Simulation summary

tetragonal barium strontium germanide Ba2Sr3Ge3 (I4cm) by r²SCAN -> unit-cell volume (32 atoms) 1123 Å³
rhombohedral strontium tin nitride SrSn2N2 (R-3m) by optB86b-vdW -> unit-cell volume (hexagonal axes) 285.3 Å³, number of formula units Z 3
NiAs-type magnesium sulfide (P6_3/mmc) by GGA-PBEsol -> unit-cell volume 69.94 Å³, number of formula units Z 2
YNiZn3 (P21/m) by r2SCAN+rVV10 -> unit-cell volume 164.9 Å³, number of atoms in the cell 10
ZrHf3N4 (Pm-3m) by GGA-PBEsol -> unit-cell volume (8 atoms) 92.02 Å³, volume per atom 11.50 Å³
1T-tungsten disulfide by GFN1-xTB (tight binding) -> unit-cell volume 48.73 Å³, number of formula units Z 1
monoclinic Co-Al compound Co2Al9 (P2_1/c) by r²SCAN -> unit-cell volume 323.2 Å³, number of formula units Z 2
orthorhombic Sr-La-Ga compound SrLaGa3 (Cmcm) by r²SCAN -> unit-cell volume 533.6 Å³, number of formula units Z 4
tetragonal Ba5Sb3H (I4/mcm) by r2SCAN+rVV10 -> unit-cell volume (Z = 4) 1358 Å³
CoAl2 (Fm-3m) by MACE-MPA-0 (machine-learned potential) -> unit-cell volume 177.8 Å³, number of atoms in the cell 12, volume per atom 14.82 Å³
K2CoMn2S4 (Ibam) by r2SCAN+rVV10 -> unit-cell volume (Z = 4) 790.2 Å³, volume per atom 21.95 Å³
Cu (Im-3m) by r²SCAN -> unit-cell volume 22.94 Å³, number of atoms in the cell 2
trigonal CuHgSTe (P3m1) by GGA-PBEsol -> unit-cell volume (4 atoms) 98.59 Å³
monoclinic TiHfMg2P3N (C2/m) by r²SCAN -> unit-cell volume (Z = 4) 530.3 Å³
Si5C (Imm2) by MEAM (force field) -> unit-cell volume (12 atoms) 201.3 Å³, volume per atom 16.78 Å³
triclinic C18H18N2O6 (P-1) by r2SCAN+rVV10 -> unit-cell volume 396.9 Å³, number of atoms in the cell 44
CsV2Sb2 (C2/m) by r²SCAN -> unit-cell volume (30 atoms) 1102 Å³, volume per atom 36.72 Å³
Ti7NiSi8 (Cm) by PET-OMat-S (machine-learned potential) -> unit-cell volume (32 atoms) 470.8 Å³
hexagonal yttrium cobalt arsenide Y2Co12As7 (P-6) by r²SCAN -> unit-cell volume (Z = 1) 279.5 Å³
tetragonal Zr-Ni-Zn compound Zr5NiZn4 (P4/mmm) by r²SCAN -> unit-cell volume 179.7 Å³, number of formula units Z 1, volume per atom 17.97 Å³
omeiite (OsAs2) by PW91 -> unit-cell volume (6 atoms) 104.5 Å³, volume per atom 17.41 Å³
rhombohedral niobium gallium carbide (R3m) by GGA-PBEsol -> unit-cell volume (hexagonal axes, 12 atoms) 169.6 Å³
tetragonal plutonium monoantimonide (P4/mmm) by r²SCAN -> unit-cell volume 55.34 Å³, number of atoms in the cell 2
Pd2AlSi2 (I4/mmm) by r²SCAN -> unit-cell volume 159.6 Å³, number of atoms in the cell 10
Li2PtI4 (Cmcm) by r2SCAN+D4 -> unit-cell volume 902.2 Å³, number of formula units Z 4
NaCl-type cadmium sulfide by PBEsol+D3 -> unit-cell volume (Z = 4) 155.2 Å³
rhombohedral Ga2NP (R3m) by HSE06 -> unit-cell volume (hexagonal axes, Z = 6) 374.7 Å³
tetragonal Cd5S2Se2Te (I-4m2) by PBEsol+D3 -> unit-cell volume 534.6 Å³, number of formula units Z 2
rhombohedral rubidium thallium hydride Rb4TlH5 (R-3m) by SevenNet-0 (machine-learned potential) -> unit-cell volume (hexagonal axes, Z = 3) 770.7 Å³
VCrNi8 (P4/m) by LDA -> unit-cell volume 102.5 Å³, number of atoms in the cell 10, volume per atom 10.25 Å³
rhombohedral barium nickel bromide BaNiBr6 (R-3m) by r²SCAN -> unit-cell volume (hexagonal axes, 24 atoms) 705.1 Å³
monoclinic PdCsP2O7 (C2) by r²SCAN -> unit-cell volume (22 atoms) 393.4 Å³